First-principles data

* Zr2SnSe6 (P-3m1): r2SCAN+D3(BJ) volume 25.8 Å³ per atom
* In5P4Sb (Cm): HSEsol (remark: doubtful) directional harmonic mean hole mass ⟨1/m_h*⟩⁻¹ 0.155 m₀
* SrCuAs (P63/mmc), Sr on Cu's site, in the growth that favours it most: r2SCAN with HSE06 band edges formation energy in the +1 charge state with the Fermi level at the valence band maximum 2.67 eV, formation energy in the 0 charge state with the Fermi level at the valence band maximum 3.18 eV
* ScTiCu (P4/nmm): DFT (r2SCAN) ⟨μ_spin(Sc)⟩ including induced moments 0.27 Bohr magnetons
* La2CoNi (Amm2): DFT (r2SCAN) Co–Ni nearest-neighbor distance 2.44 Å, La–Ni nearest-neighbor distance 2.92 Å, La–Co nearest-neighbor distance 2.98 Å
* RaAm2Si2S8 (Cc): r2SCAN+rVV10 saturation magnetization 0.44 T
* Cs2MgHf2Te6 (C2/m): r2SCAN+rVV10 Hf–Te nearest-neighbor distance 2.89 Å, Mg–Te nearest-neighbor distance 2.95 Å, Cs–Te nearest-neighbor distance 3.75 Å
* K2ReI2Br4 (C2/m): r2SCAN+rVV10 absolute value of the nuclear quadrupole coupling constant of rhenium 197 MHz, highest pure quadrupole resonance frequency of rhenium 59.2 MHz, electric field gradient V_zz at I 48.1 ×10²¹ V/m², EFG asymmetry parameter η at the I site 0.01, absolute value of the nuclear quadrupole coupling constant of iodine 801 MHz, highest pure quadrupole resonance frequency of iodine 240 MHz